DFT results

| Formula | Symmetry | Functional | Result |
|---|---|---|---|
| Ag2 Ni2 O6 Te1 | No. 12 | r2SCAN+U | cell volume per atom 12.5 A^3/atom |
| lithium calcium manganese iodide Li2CaMnI6 | No. 146 | r2SCAN+U+rVV10 | average net Bader charge per Li atom 0.91 e; average net Bader charge per Ca atom 1.52 e; average net Bader charge per Mn atom 1.24 e; average net Bader charge per I atom -0.76 e |